DFT results

With r2SCAN+U, we obtain for Cs₂NiO₃ (space group Cmcm, no. 63) a volume of the conventional unit cell of 533.8 Å³ and a number of formula units Z of 4.
Calculations on Zn₂SnGeAs₄ (space group C2, no. 5) with PBEsol+D3 yield a volume of the conventional unit cell (16 atoms) of 375.3 Å³.